First-principles data

SrMoSiO5 (C2/c) was studied in r2SCAN+U, where its percent change in lattice parameter a per 1% change in volume equals 0.46, its Δb/b (%) per 1% ΔV/V equals 0.21 and its percent c-axis strain at 1% volumetric strain equals 0.40.
Ca2MgAsP (No. 36) was studied in r2SCAN, where its percent change in lattice parameter a per 1% change in volume equals 0.23, its Δb/b (%) per 1% ΔV/V equals 0.32 and its percent c-axis strain at 1% volumetric strain equals 0.45.
AuCrTe4 (No. 10) was studied in r2SCAN+rVV10, where its percent change in lattice parameter a per 1% change in volume equals 0.46, its Δb/b (%) per 1% ΔV/V equals 0.09 and its percent c-axis strain at 1% volumetric strain equals 0.45.
Within r2SCAN, YRu4Sn6 (No. 121) is found to have a percent change in lattice parameter a per 1% change in volume of 0.35 and a percent c-axis strain at 1% volumetric strain of 0.31.